First-principles data

We ran r²SCAN on V6PdAs (Pm-3) and found that its net magnetization is 0.31 T and its Fermi-level spin polarization is 2 %.
We ran the RPA on formation and cohesion (on r2SCAN's orbitals) on triclinic ordered In0.5Al0.5SiS3 (#1) and found that its atomisation energy per atom within the random phase approximation (RPA) is 4.00 eV per atom.
We ran r²SCAN on triclinic ZrNb2O5 (#2) and found that its largest atom-resolved magnetic moment is 0.38 Bohr magnetons, its net magnetization is 0.00 T and its energy of the lowest non-ferromagnetic order relative to the ferromagnetic state is -3 meV per magnetic atom.
We ran r2SCAN+rVV10 on R-3m RbHoSe2(10-14) on R3m RbIO3(11-20) and found that its work of separation (WoS) is 0.496 J m-2, its shortest interatomic distance across the interface is 2.27 angstrom and its interface dipole Δ is 0.225 eV.
We ran r²SCAN on FeIr2 (C2/m) and found that its shear elastic modulus is 146 GPa, its elastic modulus (E) is 374 GPa, its Poisson's ratio σ is 0.28, its theoretical density is 17.9 g cm⁻³, its bulk modulus is 280 GPa and its elastic anisotropy (universal index) is 0.60.
We ran HSE06 on cubic ordered Sr0.75Ca0.25TiO3 (#229) and found that its volume per atom is 11.7 Å^3/atom.
When rhombohedral GdB6O9(OH)3 (#161) is calculated with r²SCAN, the Gd atomic magnetic moment μ(Gd) is 6.90 Bohr magnetons.
We ran r2SCAN shifted to the HSE06 gap on RbTlPuF6 (P-31c) and found that its E_onset (direct absorption, α = 1/μm) is 3.95 eV, its theoretical absorption onset relative to the band gap is 0.08 eV, its E_onset (direct absorption, α = 10/μm) is 6.14 eV, its direct contribution to the absorption coefficient at 589 nm is 0.00 per μm and its limiting efficiency of a 0.5-micrometre-thick solar cell based on the direct absorption spectrum is 0.0 %.
We ran isotropic Eliashberg theory in r2SCAN on Ta2V3Ge (P63/mmc) and found that its superconducting critical temperature Tc from the isotropic Eliashberg equations is 11.5 K.
We ran r2SCAN+rVV10 on monoclinic Ra4AsBr4 (#12) and found that its ε2 at 3 eV excluding the intraband (Drude) term is 2.1 and its ε2 at 5 eV excluding the intraband (Drude) term is 2.0.
We ran r2SCAN + SOC on orthorhombic BaSc2S4 (#62) and found that its intrinsic S at T = 900 K (DOS scattering model) is -662 uV/K.
When Ba2Nb15O32 (R-3) is calculated with r²SCAN, the root mean square atomic displacement (Ba, ∥ c, 298 K) is 0.098 angstrom, the root-mean-square displacement of barium perpendicular to the c axis at 298 K is 0.135 angstrom, the root mean square atomic displacement (Nb, ∥ c, 298 K) is 0.075 angstrom, the root-mean-square displacement of niobium perpendicular to the c axis at 298 K is 0.071 angstrom, the root mean square atomic displacement (O, ∥ c, 298 K) is 0.082 angstrom and the root-mean-square displacement of oxygen perpendicular to the c axis at 298 K is 0.082 angstrom.
When Ba2Pb(AsO4)2 (R-3m) is calculated with r2SCAN + SOC, the valence-band spin splitting is 0.00 meV, the valence-band linear Rashba/Dresselhaus spin-splitting coefficient is 0.00 eV Å, the conduction-band spin splitting Δc is 0.00 meV and the conduction-band spin-splitting constant α is 0.00 eV Å.
When trigonal Ga2Al4O9 (#165) is calculated with an optimally tuned hybrid (PBE-based, with a spin-orbit correction), the theoretical band gap indirectness (E_dir − Eg) from the optimally tuned hybrid is 0.06 eV.
We ran r2SCAN+rVV10 on monoclinic FePtSb6 (#12) and found that its K/μ is 1.54, its speed of longitudinal sound waves is 4.68 km/s, its shear sound velocity is 2.76 km/s, its Debye-averaged speed of sound is 3.06 km/s, its Debye temperature (ΘD) is 315 K and its κ_min is 0.68 W/m-K.
When HIO3 (P212121) (at 300 K) is calculated with r2SCAN+rVV10, the median phonon group velocity (heat-carrying modes) is 2.0 km/s.
When trigonal MnTi3S6 (#163) is calculated with r2SCAN + SOC, the magnetic anisotropy energy density is -0.18 MJ/m³, the magnetocrystalline energy is -0.21 meV per magnetic atom and the total spin magnetisation (μ₀M_spin) is 0.20 T.
We ran PBEsol on CoNi2Zn3 (P4/mmm) and found that its heat of formation is -0.18 eV per atom.
We ran r²SCAN on orthorhombic VFeCu (#63) and found that its nearest-neighbour V–Fe distance is 2.50 angstrom and its shortest Cu–Cu distance is 2.51 angstrom.
We ran r²SCAN on Nb6SnSb (Amm2) and found that its K0 is 163 GPa.
When orthorhombic Ga2IrO6 (#58) is calculated with HSE06, the theoretical band gap is 0.65 eV.
We ran r²SCAN on orthorhombic CdBeSe2 (#33) and found that its electron effective mass mn* (density of states) is 0.20 m_0, its effective density of states in the conduction band at 300 K is 2.2e+18 cm^-3, its energy distance from the lowest conduction band to the next is 0.66 eV, its hole effective mass mp* is 0.88 m_0, its valence band DOS mass is 1.1 m_0 and its Nv at 300 K is 2.9e+19 cm^-3.
We ran HSE06 on Co4N (Pm-3m) and found that its theoretical band gap is 0.00 eV.
When monoclinic Cu3Sn4 (#12) is calculated with r²SCAN, the volume-normalised absorption cross-section of a small spherical particle in water over 400–700 nm is 10 μm²/μm³ and the volume-normalised absorption cross-section of a small spherical particle in water over 700–1350 nm is 2.1 μm²/μm³.
When tetragonal Sn2OF2 (#137) is calculated with HSE06, the theoretical band gap is 3.08 eV.
When Hf2Ru12P7 (P-6) is calculated with r²SCAN, the nearest-neighbour Ru–P distance is 2.22 angstrom and the nearest-neighbour Hf–P distance is 2.89 angstrom.
When tetragonal Mg2Pd3Cu (#123) is calculated with r²SCAN (remark: elastically unstable), the theoretical density is 8.10 g cm⁻³.
We ran r2SCAN+U on orthorhombic Ca3Cu2V3O12 (#70) and found that its theoretical density is 4.12 g cm⁻³.
When orthorhombic Tm6Ni2Ge (#71) is calculated with r²SCAN (remark: 4f moments left out; the magnetic order is undecided), the largest atom-resolved magnetic moment is 0.08 Bohr magnetons, the net magnetization is 0.01 T, the absolute spin polarisation at the Fermi level is 5 % and the energy of the lowest non-ferromagnetic order relative to the ferromagnetic state is 1 meV per magnetic atom.
We ran HSE06 on Ba3FeNb2O9 (C2/m) and found that its optical permittivity ε_opt is 4.68, its n is 2.16, its birefringence Δn is 0.037, its reflectivity below the band gap is 0.135 and its electronic polarizability αe is 27.3 Å³ per formula unit.
We ran r²SCAN on orthorhombic ZrTi2N (#65) and found that its ħω_p,a is 2.7 eV, its ωp (E ∥ b) is 3.6 eV and its plasma energy along the c axis is 4.1 eV.
We ran r²SCAN on a neutral Zr vacancy in a sheet of Zr3TiS8 (36-atom cell) and found that its ionization energy is 6.72 eV.